Formula & Symmetry & Case & Theory & Result \\
\hline
rhombohedral Cu$_{8}$GaMg$_{3}$ & R3m & - & r2SCAN & real part of the relative permittivity at 633 nm -13; imaginary part of the dielectric constant at a wavelength of 633 nm 17 \\
orthorhombic AgAu$_{2}$CdMg$_{2}$Y$_{3}$ & Amm2 & - & HSE06 & heat of formation -0.61 eV atom⁻¹ \\
monoclinic Cs$_{2}$ORb & C2/m & - & r²SCAN+rVV10 & Rb–O nearest-neighbor distance 2.79 Å; Cs–O nearest-neighbor distance 2.85 Å \\
orthorhombic AgNa$_{3}$S$_{2}$ & Ibam & conduction electrons & r²SCAN + spin-orbit coupling & (PF/τ)_max (300 K) 2.7 ×10¹⁰ W/(m K² s); (PF/τ)_max (600 K) 7.3 ×10¹⁰ W/(m K² s); (PF/τ)_max (900 K) 13 ×10¹⁰ W/(m K² s) \\
Sc4CoNi3 & Pmm2 & - & vdW-DF-cx & DOS within ~0.2 eV of E$_{F}$ 0.809 states/eV per atom \\
m-zirconia & - & C–Ta complex (C$_{\mathrm{O}}$–Ta$_{\mathrm{Zr}}$) & HSE06 & metastable acceptor ionization energy (0/−1) 2.56 eV; metastable (0/−1) CTL below the CBM 2.64 eV \\
monoclinic Ag$_{6}$Al$_{5}$Zn & C2/m & - & r2SCAN & number of electrons in occupied 4d states per Ag atom 9.8; occupied Ag 4d band centre relative to E$_{F}$ -6.01 eV; number of electrons in occupied 3d states per Zn atom 10; occupied Zn 3d band centre relative to E$_{F}$ -8.16 eV; number of electrons in occupied 3p states per Al atom 2.6; occupied Al 3p band centre relative to E$_{F}$ -4.18 eV \\
monoclinic CNTSe & C2 & - & r2SCAN & shear modulus μ 23.9 GPa; E 63.7 GPa; negative ratio of transverse to axial strain 0.33; volumetric mass density 5.79 g cm⁻³; B 63.3 GPa; elastic anisotropy (universal index) 1.0 \\